First-principles data

Calculations on Cs2LiAsS4 (Fddd) with r2SCAN+rVV10 yield a volume of the unit cell (Z = 8) of 1932 Å³ and a volume per atom of 30.18 Å³.